DFT results

formula	symmetry	theory	remark	result
Cu1 Mg1 O10 Se3 Te1	P1	r²SCAN+U+rVV10	-	largest site-resolved magnetic moment 0.68 μB; saturation magnetic polarisation J_s 0.00 T; energetic preference for ferromagnetism over the lowest-lying alternative ordering -2 meV per magnetic atom
BaW2O6	C2/m	r²SCAN+U	the magnetic order is undecided	largest site-resolved magnetic moment 0.45 μB; saturation magnetic polarisation J_s 0.17 T; energetic preference for ferromagnetism over the lowest-lying alternative ordering 0.0 meV per magnetic atom
Ca6 In1 Zn2	Immm	r²SCAN+rVV10	the magnetic order is undecided	largest site-resolved magnetic moment 0.14 μB; saturation magnetic polarisation J_s 0.00 T; magnitude of the spin polarization at the Fermi level 2 %
F1 O1 V1	Pna21	r²SCAN+U	-	largest site-resolved magnetic moment 1.52 μB; saturation magnetic polarisation J_s 0.72 T; energetic preference for ferromagnetism over the lowest-lying alternative ordering 15.3 meV per magnetic atom